{"formula": "Bi16AuZr15O56", "sg": "P1, no. 1", "xc": "DFT (r2SCAN)", "conventional cell volume [Å³]": 1302, "number of formula units Z": 1, "volume per atom [Å³]": 14.79}